Compound, Space group, Functional, Result
K₃Mg₂MnF₉, No. 164, r2SCAN+U, field gradient Vzz (Mg) 0.057 ×10²¹ V/m²; field gradient's asymmetry (Mg) 0.00; quadrupole coupling size (Mg) 0.275 MHz; highest NQR line (Mg) 0.082 MHz; field gradient Vzz (Mn) -0.41 ×10²¹ V/m²; field gradient's asymmetry (Mn) 0.00
ErCu₄Ge₂, No. 136, r2SCAN meta-GGA, formation energy -0.35 eV/atom